Within HISS+SOC, a (001)-oriented Ba₃Si₂As₄ surface in #15 (slab thickness = 6.5 Å) is found to have a calculated smallest direct gap of 1.534 eV. CuZr2Sb3 in P-4m2 was studied in DFT-PBEsol, where its elastic constant C33 equals 172.1 GPa, its elastic constant C44 equals 41.90 GPa, its Poisson's ratio (Hill average) equals 0.287, its longitudinal speed of sound in a polycrystal equals 4.667 km/s, its transverse speed of sound in a polycrystal equals 2.549 km/s and its elastic Debye temperature equals 304.8 K. AuIn₂Te in #31 was studied in r2SCAN+rVV10, where its band centre from the Fermi level (filled shells, Te 5s) equals -11.62 eV, its electrons per atom (filled shells, Te 5p) equals 4.3 and its band centre from the Fermi level (filled shells, Te 5p) equals -3.28 eV. Within r2SCAN+rVV10 with HSE06 band edges, P42/mnm GeO2(110) on Ima2 Sr2In2O5(100) is found to have a valence offset (film less substrate) of -3.10 eV and a conduction offset (film less substrate) of -1.64 eV. Within r2SCAN+U+rVV10, Cs₂CrCl₅ in #123 is found to have a mean Bader charge (Cs) of 0.88 e, a mean Bader charge (Cr) of 1.68 e and a mean Bader charge (Cl) of -0.69 e. Within DFT (r2SCAN), a (100)-oriented Ni₇Ge surface in #225 is found to have a surface energy of 2.3 J/m². Within r2SCAN+U+rVV10 shifted to the HSE06 gap, CsCoScCl₆ in #5 is found to have an onset of direct absorption at 1 per μm of 4.63 eV, a calculated onset above band gap of 0.16 eV, an onset of direct absorption at 10 per μm of 5.32 eV, a direct absorption at 589 nm of 0.00 per μm and an efficiency of an ideal solar cell 0.5 μm thick by direct absorption of 0.0 %. Within DFT (r2SCAN), the (0001) surface of Rh6Sn5B2 in P-62m (ending in Sn2B over 3 Rh) is found to have a work function of 4.1 eV. AgCd2InSe4 in I-42m was studied in DFT (r2SCAN), where its lowest optical phonon at the zone centre (negative if imaginary) equals 33.63 cm⁻¹. Within DFT (LDA), SrMnCl₄ in #10 (UUD spin structure) is found to have a largest spin moment on one atom of 4.442 μB and an energy relative to the parallel start of -0.723 meV per Mn atom. SrPt₂ZnGa in #119 was studied in PET-OMAD-S (machine-learned potential), where its volume equals 19 Å³ per atom. Within DFT (r2SCAN), monoclinic AlNbO4 in C2/m is found to have a depth of the self-trapped electron's level of 1.20 eV, an electron self-trapping energy of 0.38 eV and a self-trapping energy of an electron on a metal or metalloid of 0.38 eV. Within DFT (r2SCAN), Ag₄AuIn in #12 is found to have a bulk modulus of 104 GPa. Within DFT (r2SCAN), HfPtAu in #129 is found to have a mean interband ε2 from 800 to 2500 nm of 7.1. Within r2SCAN shifted to the HSE06 gap, AgGaSiO₄ in #82 is found to have a refractive index at long wavelengths of 1.69, an electronic permittivity of 2.86, a refractive index at 589 nm of 1.71, a birefringence at long wavelengths of 0.013, a birefringence at 589 nm of 0.014 and a Abbe number of 47. YIr₃B₂ in #191 was studied in DFT (r2SCAN), where its plasma frequency equals 4.37 eV, its rms Fermi velocity equals 5.76 ×10⁵ m/s, its resistivity times mean free path equals 15.7 ×10⁻¹⁶ Ω m², its lowest plasma frequency equals 3.37 eV, its highest plasma frequency equals 5.88 eV and its resistivity times mean free path along best axis equals 9.03 ×10⁻¹⁶ Ω m².